Calculated properties

| formula | symmetry | method | result |
|---|---|---|---|
| Y2Pt4Ga3Ge | P-4m2 | r²SCAN | unit cell volume 182.4 Å³; number of atoms in the cell 10; volume per atom 18.24 Å³ |
| Be₂IBr₃ | Cm | r²SCAN+D3(BJ) | unit cell volume 346.9 Å³; number of formula units Z 2 |
| AlBP₂ | P3m1 | PBEsol | conventional cell volume 126.0 Å³; number of atoms in the cell 8 |
| InGaBi2 | P3m1 | r²SCAN | unit cell volume 141.7 Å³; number of atoms in the cell 4 |
| Ca₃YLu₂Ni₆ | Cmmm | HSE12 | cell volume V 465.4 Å³; number of formula units Z 2; volume per atom 19.39 Å³ |
| Cu₂TeSe | P6̄m2 | PET-OMat-S (machine-learned potential) | volume of the conventional unit cell 75.87 Å³; number of atoms in the cell 4; volume per atom 18.97 Å³ |
| Ni₅Ag | P4/mmm | BLYP | volume of the unit cell (6 atoms) 76.58 Å³ |
| TiMnGaC | P6₃mc | MACE-MPA-0 (machine-learned potential) | unit cell volume 98.25 Å³; number of atoms in the cell 8 |
| Mn₉FeCo₈Al₁₈ | C2/m | r²SCAN | conventional cell volume (72 atoms) 892.1 Å³ |
| BiCr2I3 | C2/m | r²SCAN+rVV10 | unit cell volume (24 atoms) 755.3 Å³ |
| ZrTaSi₂ | P2₁/m | PET-MAD-S 1.6 (machine-learned potential) | cell volume V (Z = 2) 129.6 Å³ |
| Al₂PAs | P4̄m2 | PBEsol | unit cell volume 86.81 Å³; number of formula units Z 1 |
| wurtzite SiGe | P6₃mc | Tersoff (force field) | unit-cell volume 85.09 Å³; number of formula units Z 2 |
| Ru₃PdGa₄ | Pmmm | r²SCAN | conventional cell volume 109.4 Å³; number of atoms in the cell 8 |
| NbP₂ | P6/mmm | MS-B86bl | unit cell volume 43.84 Å³; number of atoms in the cell 3 |
| tetragonal PdO | P4₂/mmc | PBE | conventional cell volume 52.15 Å³; number of formula units Z 2 |